First-principles data

Formula  Symmetry  System  Functional  Remark  Substitutional energy [eV]
HfS2Cl2  -  iodine-for-chlorine substitution in a sheet, on 1 of 12 sublattice sites  DFT-r2SCAN  -  1.18
Rh4Ge3Si  No. 6  lead-for-germanium substitution (site 3 of 3), on 1 of 12 sublattice sites  MACE-MPA-0 (machine-learned potential)  -  1.44
Pt6Mg2B  No. 225  silver-for-magnesium substitution, on 1 of 8 sublattice sites  r2SCAN+SOC  doubtful: it includes the strain energy of another functional's geometry  2.57
Mo3B2  No. 127  gadolinium-for-molybdenum substitution (12-fold site), on 1 of 18 sublattice sites  DFT-PBEsol  -  2.57
CuY2Mg3  No. 166  scandium-for-yttrium substitution, on 1 of 8 sublattice sites  r2SCAN+SOC  -  0.26
SnZn5Ti2  No. 55  silver-for-zinc substitution (site 3 of 3), on 1 of 20 sublattice sites  DFT-r2SCAN  -  0.62
GdIr2Si2  I4/mmm  Zn substituting for Si, 1 in 10  DFT-HSE06  not the ground state  1.50
HgMg2Se3  No. 9  cadmium-for-mercury substitution, on 1 of 6 sublattice sites  optB86b-vdW  doubtful: it includes the strain energy of another functional's geometry  -0.90
Al3In3P5As  No. 1  cadmium-for-indium substitution (site 2 of 3), on 1 of 6 sublattice sites  DFT-HSE06  -  1.43
MoNi5  P-62m  V substituting for Mo, 1 in 6  DFT-HSE06  -  -0.64
SnInTi4C2  No. 187  magnesium-for-indium substitution, on 1 of 4 sublattice sites  DFT-PBEsol  -  0.74
In2Pt8P  No. 65  lead-for-indium substitution, on 1 of 6 sublattice sites  DFT-r2SCAN  -  1.35
Cr5B2P  No. 69  molybdenum-for-chromium substitution (9-fold site), on 1 of 20 sublattice sites  DFT-r2SCAN  -  0.01
VMgO2  No. 12  yttrium-for-magnesium substitution, on 1 of 8 sublattice sites  MS-PBEl  doubtful: it includes the strain energy of another functional's geometry  1.38
TlRbBr3  No. 148  zinc-for-thallium substitution (site 1 of 2), on 1 of 6 sublattice sites  DFT (LDA)  doubtful: it includes the strain energy of another functional's geometry  -0.37
δ-Al3Ni2  P-3m1  Fe substituting for Al (11-fold site), 1 in 18  DFT (LDA)  doubtful: it includes the strain energy of another functional's geometry  2.01
NiCo2Ru  No. 187  indium-for-ruthenium substitution, on 1 of 9 sublattice sites  DFT-r2SCAN  -  0.45
antifluorite Mg2Ge  -  lithium-for-magnesium substitution, on 1 of 32 sublattice sites  optB88-vdW  doubtful: it includes the strain energy of another functional's geometry  -0.26
NbPtS4  P-3m1  Sb substituting for S (next to 3 Nb), 1 in 16  r2SCAN+D3(BJ)  doubtful  2.09
MgB4  No. 62  lutetium-for-magnesium substitution, on 1 of 8 sublattice sites  optB86b-vdW  doubtful: it includes the strain energy of another functional's geometry  -0.66
Ni12Pt2Ge7  No. 174  gallium-for-germanium substitution (site 1 of 3), on 1 of 14 sublattice sites  DFT-PBEsol  -  0.12
V5S8  No. 12  bromine-for-sulfur substitution (site 2 of 3), on 1 of 16 sublattice sites  MACE-MPA-0 (machine-learned potential)  -  0.15
Ti5Te4  No. 87  sulfur-for-tellurium substitution, on 1 of 12 sublattice sites  BEEF-vdW  doubtful: it includes the strain energy of another functional's geometry  -1.10
HfCu2Se3  No. 2  iodine-for-selenium substitution (next to 3 Cu and 3 Hf), on 1 of 12 sublattice sites  PET-OMat-S (machine-learned potential)  -  1.27
Pt3Nb2  No. 12  gold-for-platinum substitution (next to 8 Nb and 4 Pt), on 1 of 21 sublattice sites  DFT-HSE06  -  1.21
ZnFe3Sb8  No. 10  tin-for-antimony substitution (site 2 of 4), on 1 of 16 sublattice sites  DFT-r2SCAN  doubtful  0.25
Sn9La2Mg  No. 123  gallium-for-tin substitution (site 3 of 4), on 1 of 18 sublattice sites  DFT-PBEsol  -  0.26
Sr5Bi2O2  P4/mmm  Cl substituting for O, 1 in 8  DFT-r2SCAN  -  2.09
YCd2BiO6  R3  W substituting for Bi, 1 in 4  DFT-r2SCAN  -  -4.75
Pd2PtGe4  No. 166  nickel-for-platinum substitution, on 1 of 4 sublattice sites  DFT-HSE06  doubtful: it includes the strain energy of another functional's geometry  0.85
Sb4O5Cl2  No. 14  tellurium-for-chlorine substitution, on 1 of 8 sublattice sites  SevenNet-l3i5 (machine-learned potential)  -  1.85
Cd6ZnS2Se5  R3m  In substituting for Cd (site 1 of 6), 1 in 24  BEEF-vdW  doubtful: it includes the strain energy of another functional's geometry  0.57